LiGd2RhO6 (space group P21/c) by HSE06 -> calculated band gap E_g 1.1 eV
Ag3Br6Cl2Os (space group C2/m) by r²SCAN+rVV10 -> electronic density of states at the Fermi level N(E_F) 0.13 per eV per atom
Mg2MnNb2O8 (space group C2/c) by r²SCAN+U -> volumetric mass density 4.68 g/cm³, decomposition energy ΔE_d (compound minus competing phases) 4 meV atom⁻¹
Au2Ca2In (space group Immm) by r2SCAN -> compression modulus 59 GPa
CoFe2NiTi (space group P4mm) by PET-OMat-S (machine-learned potential) -> isotropic shear modulus μ (Hill approximation) 45.20 GPa, Hill-averaged Young's modulus 123.0 GPa, elastic stiffness constant C11 176.8 GPa, elastic stiffness constant C12 157.6 GPa, elastic stiffness constant C13 122.3 GPa, elastic stiffness constant C33 171.5 GPa
KB5O6(OH)4·2H2O (space group Aea2), holes by r²SCAN with spin–orbit coupling (remark: The holes are so heavy that they may hop rather than move in bands, which the calculation assumes) -> 900 K Seebeck coefficient when doped to 1e+18 carriers per cubic centimeter 791 uV/K, 900 K Seebeck coefficient when doped to 1e+19 carriers per cubic centimeter 592 uV/K, 900 K Seebeck coefficient when doped to 1e+20 carriers per cubic centimeter 394 uV/K, 900 K Seebeck coefficient when doped to 1e+21 carriers per cubic centimeter 194 uV/K
BaCu2P4 (space group Fddd), (001) surface, ending in Ba over 2 P by r2SCAN -> vacuum work function 2.1 eV
O7Ti2Tm2 (space group Fd-3m), N_O, Wyckoff position 48f (0.42, 0.12, 0.12), at the chemical potential limit most favorable to the defect by r²SCAN with HSE06 band edges -> formation energy E_f of the defect with charge +3 for a Fermi level at the top of the valence band -3.75 eV, formation energy E_f of the defect with charge +2 for a Fermi level at the top of the valence band -2.21 eV, formation energy E_f of the defect with charge 0 for a Fermi level at the top of the valence band 2.92 eV, formation energy E_f of the defect with charge -1 for a Fermi level at the top of the valence band 4.46 eV
K2(N3)I (space group P4/mbm) by r2SCAN -> in-plane electron effective mass m*_ab 0.59 m₀, m_e* along c 1.9 m₀
Ba3CaCu6La2O14 (space group Cmm2) by HSE06 -> magnitude of the largest Cu magnetic moment within atomic spheres 0.65 μB
La5SrZn4 (space group P4/mmm) by r2SCAN -> logarithmic volume derivative of the magnetic moment 0.61, hydrostatic bulk modulus 33.1 GPa
MgO12S3Zr (space group R3c), CB electrons by r²SCAN with spin–orbit coupling (remark: The electrons are so heavy that they may hop rather than move in bands, which the calculation assumes) -> 600 K Seebeck coefficient when doped to 1e+18 carriers per cubic centimeter -756 uV/K, 600 K Seebeck coefficient when doped to 1e+19 carriers per cubic centimeter -558 uV/K, 600 K Seebeck coefficient when doped to 1e+20 carriers per cubic centimeter -359 uV/K, 600 K Seebeck coefficient when doped to 1e+21 carriers per cubic centimeter -156 uV/K
AlMnMoRu (space group F-43m) by r2SCAN -> PDOS(E_F) of molybdenum 4d orbitals per eV per atom of Mo 0.70, PDOS(E_F) of manganese 3d orbitals per eV per atom of Mn 0.61, PDOS(E_F) of ruthenium 4d orbitals per eV per atom of Ru 0.56, PDOS(E_F) of aluminum 3p orbitals per eV per atom of Al 0.18
NbRu2Au (space group P4/mmm) by r2SCAN -> L* value 85, a* -1, colour coordinate b* 1, chroma C* 1
Au3NbZr4 (space group P4/mmm) by r2SCAN -> ε_2^inter(0.5 eV) 121, ε_2^inter(0.75 eV) 74, ε_2^inter(1 eV) 42, ε_2^inter(1.25 eV) 28, ε_2^inter(1.5 eV) 22, ε_2^inter(2 eV) 15
NaLaSn (space group F-43m) by r2SCAN -> cell volume per atom 36 A^3/atom
NZnZr3 (space group Cmcm), pair of Zn_Zr and Zr_Zn antisite defects, charge: 0 by r2SCAN -> swap energy ΔE_swap for two nearby atoms 3.36 eV
C3N3OTi8 (space group R-3m) by r2SCAN -> plasma frequency ω_p 3.87 eV, Fermi-surface rms average of v_F 3.13 ×10⁵ m/s, product of electrical resistivity ρ and carrier mean free path λ 11.5 ×10⁻¹⁶ Ω m², ω_p,min 3.68 eV, maximum plasma energy ħω_p 3.96 eV, electrical resistivity times electron mean free path (ρ·λ) for transport along the best axis 11.1 ×10⁻¹⁶ Ω m²
C2PtTi3 (space group P6_3/mmc), B_C, 1-in-16 replacement by TM -> density of states N(E) averaged over approximately E_F ± 0.4 eV 0.544 states/eV per atom
FeNi (space group I4_1/amd) by r2SCAN -> real part of the relative permittivity at 633 nm -4.9, imaginary part of the dielectric constant at a wavelength of 633 nm 30
Lu4Sb3Se (space group Cmmm) by r2SCAN -> compression modulus 71 GPa
Al5CuTe8 (space group C2) by r²SCAN+rVV10 -> mean Bader effective charge Q_B of Cu 0.21 e, mean Bader effective charge Q_B of Al 1.97 e, mean Bader effective charge Q_B of Te -1.26 e
AlCa2In8 (space group P4/mmm) by r2SCAN -> plasma frequency ω_p 5.90 eV, Fermi-surface rms average of v_F 9.05 ×10⁵ m/s, product of electrical resistivity ρ and carrier mean free path λ 13.7 ×10⁻¹⁶ Ω m², ω_p,min 5.52 eV, maximum plasma energy ħω_p 6.07 eV, electrical resistivity times electron mean free path (ρ·λ) for transport along the best axis 13.6 ×10⁻¹⁶ Ω m²
AlHfRhV (space group F-43m) by r2SCAN -> formation energy relative to the convex hull 0.0 meV atom⁻¹, cohesive energy E_c 5.77 eV/atom, volumetric mass density 9.43 g/cm³, DFT+SOC formation energy -0.753 eV/atom
C2HfSe2Zr3 (space group P3m1) by r2SCAN -> ε_2^inter(3 eV) 7.8, ε_2^inter(5 eV) 11
C14H20CoSi2 (space group P2_1) by r²SCAN+rVV10 -> formation energy relative to the convex hull 170 meV atom⁻¹, cohesive energy E_c 4.62 eV/atom, volumetric mass density 1.45 g/cm³
AlGaSb2 (space group I-42d) by r²SCAN+rVV10 -> effective mass of electrons 0.17 m₀
Bi2Ca6NS (space group Fm-3m) by r²SCAN+rVV10 -> ε_2^inter(3 eV) 13, ε_2^inter(5 eV) 5.3
CuGe4La2Pd3 (space group P-4m2) by r2SCAN (remark: metallic, and in good metals electrons carry most of the heat) -> B/G 2.70, longitudinal sound velocity v_L 4.54 km s⁻¹, transverse sound velocity 2.26 km s⁻¹, Debye sound velocity v_D 2.53 km s⁻¹, characteristic Debye temperature Θ 282 K, glass limit of κ_lat 0.70 W/m-K
FeIr6Ti5 (space group Immm) by r²SCAN with spin–orbit coupling -> μ_orb of Fe (spins ∥ a) 0.070 μB
GaZr2 (space group I4/mcm) by LAK -> cell length a 6.820 Å, c 5.544 Å; vs experiment: a = 6.712, c = 5.443 Å (CuAl2 type)
SrCuScS3 (space group Cmcm), electrons by HSE06 with spin–orbit coupling -> 900 K Seebeck coefficient when doped to 1e+18 carriers per cubic centimeter -602 uV/K, 900 K Seebeck coefficient when doped to 1e+19 carriers per cubic centimeter -404 uV/K, 900 K Seebeck coefficient when doped to 1e+20 carriers per cubic centimeter -216 uV/K, 900 K Seebeck coefficient when doped to 1e+21 carriers per cubic centimeter -78 uV/K